DFT results

compound; space group; functional; unit cell volume (hexagonal axes) [Å³]; number of atoms in the cell; volume per atom [Å³]
chromium tantalum oxide Cr2Ta2O11; R-3m, No. 166; r2SCAN+rVV10; 629.5; 45; 13.99